Crystal & Symmetry & Method & J$_s$ [T] & Spin polarization at the Fermi level [%] \\
\hline
V3MoSe8 & Pm & r2SCAN+rVV10 & 0.13 & -12 \\
V4Fe & C2/m & DFT-r2SCAN & 0.067 & -32 \\
Fe$_4$Rh$_3$Pt & Pmma, No. 51 & DFT-r2SCAN & 1.78 & -75 \\
BaSrRuO$_4$ & I4mm, No. 107 & DFT-r2SCAN & 0.23 & -95 \\
Sc$_4$GeC$_2$ & Cmcm, No. 63 & DFT-r2SCAN & 0.065 & 75 \\
Gd$_3$Ni$_8$Sn$_4$ & P6$_3$mc, No. 186 & DFT-r2SCAN & 1.09 & 8 \\
Fe$_3$Rh$_{12}$Ga & P4/mmm, No. 123 & DFT-r2SCAN & 0.20 & 6 \\
Zr$_4$CuGa & P4/mcc, No. 124 & DFT-r2SCAN & 0.086 & 3 \\